When a (10-10) slab of SnIn2Rh2 [P-3m1, #164] (3.8 Å thick film) is calculated with PBEsol+DMFT, the Sommerfeld coefficient γ is 9.575 mJ/(mol K²).
When Sn2Ni2Nd [I4/mmm, #139] is calculated with DFT-r2SCAN (remark: 4f levels left out), the hull distance is 49 meV per atom, the DOS(EF) is 0.67 per eV per atom, the band value of the electronic specific heat coefficient is 7.90 mJ/(mol K²), the density ρ is 8.20 g/cm³ and the formation energy E_f calculated with spin–orbit coupling (SOC) is -0.497 eV per atom.
When V3Ge5 [Pnna, #52] is calculated with DFT-r2SCAN, the hull distance is 128 meV per atom, the atomisation energy per atom is 4.30 eV per atom, the DOS(EF) is 0.41 per eV per atom, the band value of the electronic specific heat coefficient is 7.68 mJ/(mol K²) and the density ρ is 6.88 g/cm³.
When Ga6PdLa [P4/mmm, #123] is calculated with DFT-r2SCAN, the phonon entropy Sph(50 K) is 38.4 J/(mol K), the phonon entropy Sph(100 K) is 114.4 J/(mol K), the phonon entropy Sph(200 K) is 228.8 J/(mol K), the phonon entropy Sph(298 K) is 304.0 J/(mol K), the phonon entropy Sph(600 K) is 440.0 J/(mol K) and the phonon entropy Sph(1000 K) is 541.6 J/(mol K).
We ran r²SCAN+rVV10 on Ba4SbTe2 [I41/amd, #141] and found that its hull distance is 115 meV per atom, its atomisation energy per atom is 3.97 eV per atom, its DOS(EF) is 0.25 per eV per atom, its band value of the electronic specific heat coefficient is 4.20 mJ/(mol K²), its density ρ is 4.85 g/cm³ and its formation energy E_f calculated with spin–orbit coupling (SOC) is -1.579 eV per atom.
We ran DFT-r2SCAN on TlScS2 [P63/mmc] and found that its phonon entropy Sph(50 K) is 27.2 J/(mol K), its phonon entropy Sph(100 K) is 58.8 J/(mol K), its phonon entropy Sph(200 K) is 110.8 J/(mol K), its phonon entropy Sph(298 K) is 146.8 J/(mol K), its phonon entropy Sph(600 K) is 214.0 J/(mol K) and its phonon entropy Sph(1000 K) is 264.4 J/(mol K).
We ran PBEsol+DMFT on Ni2AuZn [C2/m] and found that its Sommerfeld coefficient γ is 22.432 mJ/(mol K²).
We ran PBEsol+DMFT on the (11-20) surface of NiAgCu2 [R-3m] (3.9 Å film) and found that its Sommerfeld coefficient γ is 12.128 mJ/(mol K²).
When Co2ZnO4 [Fd-3m, #227] is calculated with r²SCAN+U, the phonon entropy Sph(50 K) is 2.8 J/(mol K), the phonon entropy Sph(100 K) is 16.1 J/(mol K), the phonon entropy Sph(200 K) is 54.6 J/(mol K), the phonon entropy Sph(298 K) is 95.2 J/(mol K), the phonon entropy Sph(600 K) is 193.9 J/(mol K) and the phonon entropy Sph(1000 K) is 277.2 J/(mol K).
When AlZnY6 [I4/mmm, #139] is calculated with DFT-r2SCAN, the hull distance is 43 meV per atom, the atomisation energy per atom is 3.91 eV per atom, the DOS(EF) is 0.70 per eV per atom, the band value of the electronic specific heat coefficient is 13.12 mJ/(mol K²) and the density ρ is 4.54 g/cm³.
When TaB2 [I41/amd] is calculated with DFT-r2SCAN, the hull distance is 75 meV per atom, the atomisation energy per atom is 7.45 eV per atom, the DOS(EF) is 0.30 per eV per atom, the band value of the electronic specific heat coefficient is 2.16 mJ/(mol K²), the density ρ is 12.32 g/cm³ and the formation energy E_f calculated with spin–orbit coupling (SOC) is -0.663 eV per atom. In the lab, TaB2 (AlB2 type, P6/mmm) shows a density of 12.6 g/cm³ (X-ray density). In the lab, TaB2 (P6/mmm) shows a formation enthalpy of -50.2 kcal/mol, or -0.726 eV/atom. In the lab, TaB2 (hexagonal, P6/mmm) shows a cohesive energy of 7.37 eV per atom (atomization energy from thermochemical data at 298 K).
We ran r²SCAN+rVV10 on ScCuTe2 [P2/m, #10] and found that its hull distance is 29 meV per atom, its atomisation energy per atom is 4.23 eV per atom, its DOS(EF) is 0.011 per eV per atom, its band value of the electronic specific heat coefficient is 0.12 mJ/(mol K²), its density ρ is 5.98 g/cm³ and its formation energy E_f calculated with spin–orbit coupling (SOC) is -0.887 eV per atom.
We ran r²SCAN+rVV10 on La2YP3 [P-3m1] and found that its hull distance is 15 meV per atom, its atomisation energy per atom is 5.73 eV per atom, its DOS(EF) is 0.04 per eV per atom, its band value of the electronic specific heat coefficient is 0.60 mJ/(mol K²) and its density ρ is 4.90 g/cm³.
We ran DFT-r2SCAN on Zn4NiLu [P-6m2, #187] and found that its hull distance is 11 meV per atom, its atomisation energy per atom is 2.83 eV per atom, its DOS(EF) is 0.45 per eV per atom, its band value of the electronic specific heat coefficient is 6.42 mJ/(mol K²) and its density ρ is 8.97 g/cm³.
When Al4AsSb3 [P3m1, #156] is calculated with PET-OMAD-S (machine-learned potential), the frequency of the lowest Γ-point optical mode (negative values denote imaginary frequencies) is 42.33 1/cm, the isotropically averaged linear thermal expansion coefficient (TEC) at 300 K is 2.830 ppm/°C, the linear thermal expansivity normal to the c-axis at 300 K is 6.873 ppm/°C, the linear thermal expansion coefficient parallel to the c axis at 300 K is -5.255 ppm/°C, the thermodynamic Grüneisen parameter γth at 300 K is 0.337 and the constant-pressure heat capacity at 300 K is 181.52 J/(mol K).
We ran DFT-PBEsol on Sr3Se2Te [P-3m1, #164] and found that its constant-pressure heat capacity at 300 K is 148.80 J/(mol K), its standard entropy at 298.15 K is 255.48 J/(mol K), its orientationally averaged refractive index in the long-wavelength limit is 2.400 and its signed birefringence (nε − nω) is -0.011.
We ran DFT-r2SCAN on Zn2RhMg [I4/mmm, #139] and found that its hull distance is 18 meV per atom, its atomisation energy per atom is 2.93 eV per atom, its DOS(EF) is 0.35 per eV per atom, its band value of the electronic specific heat coefficient is 3.28 mJ/(mol K²) and its density ρ is 7.51 g/cm³.
When AuPt2Sc2 [P4/mbm, #127] is calculated with DFT-r2SCAN, the hull distance is 40 meV per atom, the atomisation energy per atom is 5.68 eV per atom, the DOS(EF) is 0.66 per eV per atom, the band value of the electronic specific heat coefficient is 7.70 mJ/(mol K²), the density ρ is 12.28 g/cm³ and the formation energy E_f calculated with spin–orbit coupling (SOC) is -1.097 eV per atom.
When L21 AlVFe2 is calculated with DFT-r2SCAN, the Cv (T = 50 K) is 4.8 J/(mol K), the Cv (T = 100 K) is 31.2 J/(mol K), the Cv (T = 200 K) is 70.0 J/(mol K), the Cv (T = 298 K) is 84.4 J/(mol K), the Cv (T = 600 K) is 95.6 J/(mol K) and the Cv (T = 1000 K) is 98.4 J/(mol K).
When Pd6HfMg5 [Immm, #71] is calculated with DFT-r2SCAN, the hull distance is 0.0 meV per atom, the atomisation energy per atom is 4.01 eV per atom, the DOS(EF) is 0.42 per eV per atom, the band value of the electronic specific heat coefficient is 12.0 mJ/(mol K²), the density ρ is 7.99 g/cm³ and the formation energy E_f calculated with spin–orbit coupling (SOC) is -0.718 eV per atom.
When Sr2PdZn6 [P-3m1] is calculated with DFT-r2SCAN, the hull distance is 82 meV per atom, the atomisation energy per atom is 2.12 eV per atom, the DOS(EF) is 0.42 per eV per atom, the band value of the electronic specific heat coefficient is 8.91 mJ/(mol K²) and the density ρ is 6.27 g/cm³.
We ran DFT-r2SCAN on Pt2Ca3 [P-3m1, #164] and found that its hull distance is 41 meV per atom, its atomisation energy per atom is 4.39 eV per atom, its DOS(EF) is 0.36 per eV per atom, its band value of the electronic specific heat coefficient is 4.30 mJ/(mol K²), its density ρ is 6.78 g/cm³ and its formation energy E_f calculated with spin–orbit coupling (SOC) is -0.823 eV per atom.
When PtAu2Al6 [Immm] is calculated with DFT-r2SCAN, the hull distance is 0.0 meV per atom, the atomisation energy per atom is 4.44 eV per atom, the DOS(EF) is 0.32 per eV per atom, the band value of the electronic specific heat coefficient is 6.84 mJ/(mol K²), the density ρ is 7.78 g/cm³ and the formation energy E_f calculated with spin–orbit coupling (SOC) is -0.691 eV per atom.
When CaGe [Cmcm] is calculated with DFT-r2SCAN, the hull distance is 17 meV per atom, the atomisation energy per atom is 3.72 eV per atom, the DOS(EF) is 0.39 per eV per atom, the band value of the electronic specific heat coefficient is 1.84 mJ/(mol K²) and the density ρ is 3.79 g/cm³.
We ran PBEsol+DMFT on SnNiCa [P4/nmm, #129] and found that its Sommerfeld coefficient γ is 6.465 mJ/(mol K²).
When Zr2Hf5Sc [Fmm2, #42] is calculated with DFT-r2SCAN, the hull distance is 18 meV per atom, the atomisation energy per atom is 5.90 eV per atom, the DOS(EF) is 0.63 per eV per atom, the band value of the electronic specific heat coefficient is 11.84 mJ/(mol K²), the density ρ is 10.21 g/cm³ and the formation energy E_f calculated with spin–orbit coupling (SOC) is 0.002 eV per atom.
We ran r²SCAN, harmonic, at constant volume on HfY2N3 [P-3m1, #164] and found that its r2SCAN harmonic phonon heat capacity at 298 K is 121.2 J/(mol K).
When Ti2CrWMn2 [P4mm] (1 + 1 superlattice) is calculated with PBEsol+DMFT, the Sommerfeld coefficient γ is 8.358 mJ/(mol K²).
When Ni4PtCo4 [I4/mmm, #139] (uniaxial strain ∥ [100]: +1.2%) is calculated with PBEsol+DMFT, the Sommerfeld coefficient γ is 216.09 mJ/(mol K²).
We ran PBEsol+DMFT on Fe8Zr2Si3Ge [Amm2, #38] and found that its Sommerfeld coefficient γ is 80.28 mJ/(mol K²).
When Ga2CoMgCa [P4/mmm, #123] is calculated with PBEsol+DMFT, the Sommerfeld coefficient γ is 11.560 mJ/(mol K²).
When a (110) slab of Co2NbMg [Fm-3m, #225] (6.3 Å thick film) is calculated with PBEsol+DMFT, the Sommerfeld coefficient γ is 15.448 mJ/(mol K²).